Si19.5Al16.6O63.9 glass
functional: r2SCAN
remark: a learned potential made the glass
energy of formation: -2.971 eV atom⁻¹

germanium-silicon-antimony-tellurium-sulfur glass (28 at.% Ge, 17 at.% Si, 8 at.% Sb, 17.9 at.% Te and 29.1 at.% S)
functional: r2SCAN+D3
remark: a learned potential made the glass
energy of formation: -0.157 eV atom⁻¹

Si29.5Sc7.4O49.2N13.9 glass
functional: r2SCAN
remark: a learned potential made the glass
energy of formation: -2.558 eV atom⁻¹

amorphous Ge36Si7Sb5Se43.2Te8.8
functional: r2SCAN+D3
remark: a learned potential made the glass
energy of formation: -0.136 eV atom⁻¹

germanium-tellurium-sulfur glass (38 at.% Ge, 8.7 at.% Te and 53.3 at.% S)
functional: r2SCAN+D3
remark: a learned potential made the glass
energy of formation: -0.216 eV atom⁻¹

Si25.8Ta6.9Ti3.6O38.8N24.8 glass
functional: r2SCAN
remark: a learned potential made the glass
energy of formation: -2.111 eV atom⁻¹

Sr19.5Si14.8Ta4.7O60.9 glass
functional: r2SCAN
remark: a learned potential made the glass
energy of formation: -3.164 eV atom⁻¹